Calculated properties

formula, space group, case, theory, remark, result
KNaLi2Be4Sb4, C2/m, -, GGA-PBEsol, -, hole eff. mass (directional harmonic avg.) 0.287 m0; G_Hill 23.95 GPa; Young's modulus E in the Hill approximation 59.29 GPa; largest normal-mode wavenumber at the simulation cell's Brillouin-zone center 515.6 cm^-1; Poisson's ratio (Hill) 0.238; longitudinal sound velocity v_l (polycrystalline) 4.145 km s⁻¹
K3Ge(OH)S3·H2O, "P-1, No. 2", -, r²SCAN, -, "2p-projected electron count per O site in the occupied bands 5.0; oxygen 2p band centre (filled states only, valence band top at zero) -4.42 eV; 1s-projected electron count per H site in the occupied bands 0.4; hydrogen 1s band centre (filled states only, valence band top at zero) -7.21 eV; 3p-projected electron count per S site in the occupied bands 4.9; sulfur 3p band centre (filled states only, valence band top at zero) -1.03 eV"
Zr3I2Br4, "P3m1, No. 156", -, r2SCAN+rVV10, -, average Bader volume of Zr 17.3 Å³; average Bader volume of I 36.1 Å³; average Bader volume of Br 30.7 Å³
Rb2Cu2TiS4, P42/mcm, at 600 K, r²SCAN, -, median mean free path Λ of thermal energy carriers 8.8 nm; thermal-conductivity-weighted median phonon group velocity 2.1 km s⁻¹; median phonon scattering time for heat-carrying modes 4.4 ps
InSbS3, "Pnma, No. 62", antisite S on the In sublattice, r2SCAN+rVV10 with HSE06 band edges, -, number of unpaired spins in charge state +1 0.00; number of unpaired spins in charge state 0 1; number of unpaired spins in charge state -1 0.00
LuSF, "R-3m, No. 166", -, r²SCAN, -, rms vibrational amplitude of lutetium along a single axis at T = 298 K 0.080 angstrom; rms vibrational amplitude of sulfur along a single axis at T = 298 K 0.085 angstrom; rms vibrational amplitude of fluorine along a single axis at T = 298 K 0.105 angstrom
Ca2PdAuAs2, "P-6m2, No. 187", -, r²SCAN, -, worst-axis resistivity scaling figure of merit ρ_0 × λ 559 ×10⁻¹⁶ Ω m²
HfIrGa5, "P4/mmm, No. 123", -, WC, -, DOS near E_F (about ±0.2 eV) 0.380 states/eV per atom
HgCdTe2, "I-42d, No. 122", -, r2SCAN+SOC, "The undoped crystal's own electrons and holes change the coefficient by 10 μV/K or more up to 10¹⁸ per cm³ at 300 K, up to 10¹⁹ at 600 K and up to 10¹⁹ at 900 K, and the second set's often at heavier doping and lower temperature too. Those values, of which some even have their sign reversed, hang on the gap, and on giving electrons and holes the same relaxation time. r2SCAN usually makes a gap too narrow. HSE06 gives these bands a gap of 0.48 eV", undoped Seebeck coefficient at 300 K in the density-of-states scattering model -148 μV K⁻¹; undoped Seebeck coefficient at 600 K in the density-of-states scattering model -73 μV K⁻¹; undoped Seebeck coefficient at 900 K in the density-of-states scattering model -56 μV K⁻¹
BiP2O6, "Cmcm, No. 63", -, r²SCAN, -, bare intraband plasma frequency ħω_p 1.69 eV; lowest bare plasma energy over all polarisations 0.10 eV; first (lowest) plasmon energy 1.57 eV; onset of interband transitions 3.69 eV; width of the transparent region above the plasmon frequency 2.12 eV; total solar absorptance of an opaque surface 81 %
CdIn2GeAs4, "I-42m, No. 121", -, r2SCAN+rVV10, -, slope of E_g versus pressure 89.3 meV/GPa; calculated V(dE_g/dV) -5.51 eV; calculated change in the smallest direct energy gap per unit volumetric strain -5.51 eV; bulk modulus −V(∂P/∂V) 61.7 GPa
SrLaZn2Ga2, P-3m1, -, SevenNet-l3i5 (machine-learned potential), -, wavenumber of the lowest-lying optical phonon at the Brillouin zone centre (negative if imaginary) 62.41 cm^-1